Calculated properties

We ran r2SCAN on HfZr3Ni2Ge2Si2 (Cm) (-1.5% biaxial strain in the (010) plane) (remark: doubtful: the average over energy may be far from the value at the Fermi level itself, and can even change the other way) and found that its N(E) within ~0.2 eV of EF is 0.508 states/eV per atom.
We ran r2SCAN on MnPtCu2 (P4/mmm) (at 2.5 GPa) and found that its N(E) within ~0.2 eV of EF is 0.217 states/eV per atom, its mean carrier speed at the Fermi energy is 7.811 10⁵ m/s, its spin polarization near EF is -11.61 % and its largest on-site spin moment is 4.152 Bohr magnetons.
When YScZn2 (Fm-3m) is calculated with LDA, the N(E) within ~0.2 eV of EF is 1.094 states/eV per atom and the mean carrier speed at the Fermi energy is 2.657 10⁵ m/s.
We ran HSE12s on CrMoAs2 (Pmc21) and found that its N(E) within ~0.2 eV of EF is 0.394 states/eV per atom.
We ran mBEEF on the (001) surface of ZrPdSb (Pnma) (4.0 Å slab) and found that its N(E) within ~0.2 eV of EF is 1.064 states/eV per atom.
We ran HSE06 on Co2HfSi2 (I4/mmm) and found that its N(E) within ~0.2 eV of EF is 0.285 states/eV per atom.
We ran WC on NbAu6Ga (P4/mmm) and found that its N(E) within ~0.2 eV of EF is 0.741 states/eV per atom.
When Ti2Ru4RhAl3 (P4mm) is calculated with r²SCAN+rVV10, the N(E) within ~0.2 eV of EF is 0.442 states/eV per atom.
We ran r2SCAN on IrPtGe2Si2 (R-3m) (+1.2% equibiaxial strain in (0001)) and found that its N(E) within ~0.2 eV of EF is 0.206 states/eV per atom and its half-trace of the in-plane stress tensor (compression negative) is 1.970 GPa.
We ran PBEsol on Pb3Si6C (Imm2) and found that its N(E) within ~0.2 eV of EF is 0.226 states/eV per atom.
When Mo3Au5 (Cmmm) (pressurized to 6 GPa) is calculated with PBEsol, the N(E) within ~0.2 eV of EF is 1.152 states/eV per atom.
When ZrPt7 (Fm-3m) is calculated with WC, the N(E) within ~0.2 eV of EF is 1.029 states/eV per atom.
We ran PBEsol+SOC on MgCo2Pb (P4/mmm) and found that its N(E) within ~0.2 eV of EF is 0.626 states/eV per atom.
When BaFe2SnO6 (P4/mmm) is calculated with PBEsol (remark: doubtful), the N(E) within ~0.2 eV of EF is 0.404 states/eV per atom.
We ran r2SCAN on SrPdFeAl5 (Imm2) and found that its N(E) within ~0.2 eV of EF is 0.382 states/eV per atom, its spin polarization near EF is -29.31 %, its Hill shear modulus is 48.60 GPa, its isotropic Young's modulus in the Voigt–Reuss–Hill (VRH) scheme is 119.6 GPa, its largest on-site spin moment is 2.271 Bohr magnetons and its Poisson's ratio (Hill) is 0.230.
When In2Al3N3P2 (R3m) (uniaxial strain ∥ [0001]: +3%) is calculated with HSE06, the N(E) within ~0.2 eV of EF is 0.051 states/eV per atom.